Computed values

At the MACE-MPA-0 (machine-learned potential) level, K2BaPtO4 in I-4m2 shows a unit cell volume (Z = 2) of 294.6 Å³.
At the r²SCAN level, Li2GeS3 in P61 shows a unit cell volume of 729.7 Å³ and a number of atoms in the cell of 36.
According to HSE06, Zr2Cd in P63/mmc has a unit cell volume of 133.5 Å³, a number of formula units Z of 2 and a volume per atom of 22.24 Å³.
According to LDA, BiPSTe2 in R3m has a unit cell volume (hexagonal axes) of 389.9 Å³ and a number of atoms in the cell of 15.
According to r²SCAN, Ba2CaPt4Bi4 in Immm has a unit cell volume (22 atoms) of 621.7 Å³ and a volume per atom of 28.26 Å³.
According to r²SCAN, Ba3PbO in Imma has a unit cell volume of 662.4 Å³ and a number of formula units Z of 4.
According to r²SCAN, anatase hafnium dioxide has a unit cell volume of 165.8 Å³ and a number of formula units Z of 4.
At the TM level, HfB12 in Fm-3m shows a unit cell volume (52 atoms) of 394.1 Å³ and a volume per atom of 7.579 Å³.
According to r²SCAN, AlIr2Sn2 in P-3m1 has a unit cell volume of 90.61 Å³ and a number of atoms in the cell of 5.
At the r²SCAN level, V2Pd in C2/m shows a unit cell volume (6 atoms) of 82.43 Å³ and a volume per atom of 13.74 Å³.
According to HISS, CdHgSTe in R3m has a unit cell volume (hexagonal axes) of 713.2 Å³, a number of formula units Z of 6 and a volume per atom of 29.72 Å³.
At the r²SCAN level, AuCu3-type ThSn3 shows a unit cell volume (Z = 1) of 106.8 Å³.
According to EAM (force field), TaW2Mo5 in P42/mmc has a unit cell volume (Z = 2) of 256.0 Å³.
At the SevenNet-0 (machine-learned potential) level, Ta3Hf2C5 in C2/m shows a unit cell volume (20 atoms) of 233.5 Å³ and a volume per atom of 11.67 Å³.
According to vdW-DF-cx, MgAl2H8 (magnesium tetrahydroaluminate) in P1 has a unit cell volume of 108.5 Å³ and a number of formula units Z of 1.
At the LDA level, Cd4P2I3 in Pbca shows a unit cell volume (72 atoms) of 1958 Å³ and a volume per atom of 27.19 Å³.
According to PBE+U, NiSO4 (nickel sulphate) in Cmcm has a unit cell volume (Z = 4) of 272.6 Å³ and a volume per atom of 11.36 Å³.
At the r2SCAN+rVV10 level, LaCuS2 in P21/c shows a unit cell volume (16 atoms) of 326.9 Å³.
According to r2SCAN+rVV10, Cs2AgScI6 in Fm-3m has a unit cell volume of 1613 Å³, a number of atoms in the cell of 40 and a volume per atom of 40.33 Å³.
According to r²SCAN, Cs2HgZn2GeTe6 in C2/c has a unit cell volume (Z = 8) of 3633 Å³ and a volume per atom of 37.84 Å³.
According to r²SCAN, La2Ni3AgSi4 in P-4m2 has a unit cell volume (Z = 1) of 169.2 Å³ and a volume per atom of 16.92 Å³.
According to LDA, CoNi4 in I4/m has a unit cell volume of 100.3 Å³ and a number of atoms in the cell of 10.
At the PBE level, La2Rh3Sn5 in Ibam shows a unit cell volume (40 atoms) of 925.6 Å³.
According to PBEsol, Ta3Mo in Pmma has a unit cell volume (8 atoms) of 136.1 Å³.